Calculated properties

## YHfCo2 (P4/mmm)
DFT (r2SCAN) results
CIELAB lightness: 74
a* (CIELAB colour): -1
CIELAB b* (+ yellow, − blue): 1
C* (CIELAB color): 1

## Be3Fe4Si3O12Se (P2)
r2SCAN+U results
highest spin moment in any atom-centred sphere: 3.36 μB
avg. spin splitting (VBM − 1 eV to VBM): 0.008 eV
mean spin-splitting energy over the first 1 eV of the unoccupied bands: 0.007 eV
stabilization energy of the best altermagnetic state over the best competing magnetic state: 0.1 meV per magnetic atom

## Sr2RhPtAl4 (Amm2)
DFT (r2SCAN) results
C_abs/V of a small sphere in water (400–700 nm): 29 μm²/μm³
C_abs/V of a small sphere in water (700–1350 nm): 6.6 μm²/μm³

## CaSn2Te3 (P-3m1)
DFT (PBEsol) results
calculated smallest valence-to-conduction band gap at the same k-point: 0.489 eV

## Pd8Sn2Bi (C2/m), -1.6% uniaxial strain along [100]
PET-OMAD-S (machine-learned potential) results
volume per atom: 16.4 Å³/atom

## Hf6RhTe2 (P-62m)
DFT (r2SCAN) results
volume per atom: 20.9 Å³/atom

## DyH2Br (R-3m)
r2SCAN+rVV10 results
Dy 5d orbital occupancy per atom: 2.0
VBM-referenced center of mass of the occupied Dy 5d partial DOS: -3.90 eV
H 1s orbital occupancy per atom: 1.2
VBM-referenced center of mass of the occupied H 1s partial DOS: -4.02 eV
Br 4p orbital occupancy per atom: 5.3
VBM-referenced center of mass of the occupied Br 4p partial DOS: -3.59 eV

## Pt3TeS2Se3 (P3m1)
HSE12s results
remark: doubtful
density of states N(E) averaged over approximately EF ± 0.4 eV: 0.119 states/eV per atom